vdW-DF-C09 predicts that Mo2OF8 (C2/m) has a magnetic moment of 1.90 μB/formula unit.
r²SCAN gives ZrMoS2Te2 (P-6m2) a magnetic moment of 0.00 μB/formula unit.